r2SCAN run on trigonal CdZnO2 (P3m1, No. 156) finished: average partial charge on cadmium by Bader partitioning = 1.19 e, average partial charge on zinc by Bader partitioning = 1.28 e, average partial charge on oxygen by Bader partitioning = -1.24 e
r2SCAN+rVV10 run on monoclinic RbHI (C2/m, No. 12) finished: average partial charge on rubidium by Bader partitioning = 0.84 e, average partial charge on hydrogen by Bader partitioning = -0.02 e, average partial charge on iodine by Bader partitioning = -0.82 e
r2SCAN+rVV10 run on rhombohedral NpHICl (R3m, No. 160) finished: average partial charge on neptunium by Bader partitioning = 1.86 e, average partial charge on hydrogen by Bader partitioning = -0.59 e, average partial charge on iodine by Bader partitioning = -0.56 e, average partial charge on chlorine by Bader partitioning = -0.71 e
r2SCAN run on cubic VFeRuGe (F-43m, No. 216) finished: average partial charge on vanadium by Bader partitioning = 1.05 e, average partial charge on iron by Bader partitioning = 0.01 e, average partial charge on ruthenium by Bader partitioning = -0.90 e, average partial charge on germanium by Bader partitioning = -0.16 e
r2SCAN run on monoclinic La4MgNi2 (Cc, No. 9) finished: average partial charge on lanthanum by Bader partitioning = 0.84 e, average partial charge on magnesium by Bader partitioning = 0.16 e, average partial charge on nickel by Bader partitioning = -1.76 e
r2SCAN+rVV10 run on trigonal Sc3SeBr4Cl3 (P3m1, No. 156) finished: average partial charge on scandium by Bader partitioning = 1.91 e, average partial charge on selenium by Bader partitioning = -1.03 e, average partial charge on bromine by Bader partitioning = -0.66 e, average partial charge on chlorine by Bader partitioning = -0.69 e
r2SCAN run on hexagonal Nd3FeGaS7 (P63, No. 173) finished: average partial charge on neodymium by Bader partitioning = 1.99 e, average partial charge on iron by Bader partitioning = 1.07 e, average partial charge on gallium by Bader partitioning = 1.32 e, average partial charge on sulfur by Bader partitioning = -1.19 e
r2SCAN run on hexagonal Zr5Ti (P-62m, No. 189) finished: average partial charge on zirconium by Bader partitioning = -0.05 e, average partial charge on titanium by Bader partitioning = 0.29 e